Calculated properties

Within r2SCAN, the (10$\bar{1}$1) surface plane of NbS$_{4}$Sn$_{2}$Ta [No. 187] (terminated by half a layer of S, with Sn, S, S and Ta beneath) is found to have a work function of 4.76 eV.
The (001) surface of Ba2O [P4/nmm] (ending in Ba over O) was studied in r²SCAN+rVV10, where its work function equals 2.13 eV.
Within WC, the (001) surface of LuVO3 [Pnma] (7.7 Å film) is found to have a work function of 3.28 eV.
The (214) surface of TiNb4Mo3 [P4/mmm] was studied in r2SCAN, where its work function equals 3.81 eV.